Simulation summary

1. ordered Hg0.2Cd0.8Te (I-4, tetragonal): the study of doping limits (r2SCAN, against HSE06's band edges) VBM-referenced Fermi energy at the hole-doping limit -0.22 eV, n-type doping limit below the CBM -0.21 eV, higher of the two doping limits, each measured into the gap from its band edge -0.21 eV
2. KGaGe4Se10 (I-4, tetragonal): the study of doping limits (r2SCAN+rVV10, against HSE06's band edges) VBM-referenced Fermi energy at the hole-doping limit 0.80 eV
3. ordered Ba0.2Sr0.8Te (C2/m, monoclinic): the study of doping limits (r2SCAN, against HSE06's band edges) VBM-referenced Fermi energy at the hole-doping limit -0.34 eV, n-type doping limit below the CBM -1.27 eV, higher of the two doping limits, each measured into the gap from its band edge -0.34 eV